Simulation summary

compound; symmetry; theory; remark; magnetic moment [μB/formula unit]
BaMg3O4; No. 221; r²SCAN; -; 0.00
Ni4TiPbO8; F-43m; HSE; not the ground state; 8.00
SrCu; P63/mmc; rev-vdW-DF2; -; 0.00
CoAu7; No. 139; GGA-PBEsol; not the ground state; 1.75
ScCoSb; No. 216; r²SCAN; -; 0.00
GaTa4Te4Se4; No. 216; r2SCAN+rVV10; -; 0.90
CoPtNi; No. 156; revTPSS; another spin order may be lower; 2.80
PuMg2; No. 227; LDA; another spin order may be lower; 5.99
LiHg10Zn6RuO18; No. 1; r²SCAN; the magnetic order is undecided; 3.00
Ni3Fe; No. 194; r²SCAN; -; 5.26
FeHf2Ga2; No. 127; optB88-vdW; another spin order may be lower; 1.05
In9Ga4BiP12; No. 146; r²SCAN; -; 0.00
B2 CoFe; No. 221; r²SCAN; -; 4.81
Hg4O3F2; No. 15; r²SCAN; -; 0.00
GdH3; P-3c1; r²SCAN; -; 0.00
Tl2LaLuO4; P2/m; r2SCAN+rVV10; -; 0.00